Simulation summary

Within the Boltzmann equation for a metal (r²SCAN, scaled by Ziman's formula, with PBEsol's spin-orbit correction), Li2Tl (Cmcm) is found to have a phonon-limited resistivity at 77 K from the Ziman formula (r2SCAN, including any spin-orbit correction) of 4.49 micro-ohm cm.